Calculated properties

[SG4] In2ScBN4 (R3m): unit cell volume (hexagonal axes) = 306.5 Å³, number of atoms in the cell = 24, volume per atom = 12.77 Å³
[DFT-LDA] Ba2RuHgN (P4/mmm): cell volume = 120.1 Å³, number of atoms in the cell = 5
[PET-MAD-S 1.6 (machine-learned potential)] GaAl4P3As2 (Imm2): unit cell volume = 428.3 Å³, number of formula units Z = 2
[r2SCAN meta-GGA] CuSnAsSb (R3m): volume of the conventional unit cell (hexagonal axes, Z = 3) = 317.0 Å³